First-principles data

Compound  Space group  Functional  Result
B3C3Sc  P63/mcm, No. 193  r2SCAN+rVV10  unit cell volume 143.2 Å³; number of atoms in the cell 14
germanium dioxide  I4/mmm, No. 139  PET-OMat-S (machine-learned potential)  unit cell volume (Z = 8) 521.3 Å³; volume per atom 21.72 Å³
iron antimonate  I41md, No. 109  r2SCAN  unit cell volume (24 atoms) 264.9 Å³
AlCu3In2Y3  Ama2, No. 40  MACE-MPA-0 (machine-learned potential)  unit cell volume 744.8 Å³; number of formula units Z 4